DFT results

SevenNet-0 (machine-learned potential) predicts that OF2 (oxygen difluoride) (P42/mnm, tetragonal) (remark: doubtful: it includes the strain energy of another functional's geometry) has a total energy with respect to the Pnma structure of 478.7 meV/atom.
TPSS gives CsPbBr3 (cesium lead bromide) (R-3c, rhombohedral) (remark: doubtful: it includes the strain energy of another functional's geometry) a total energy with respect to the Pnma structure of -2.16 meV/atom.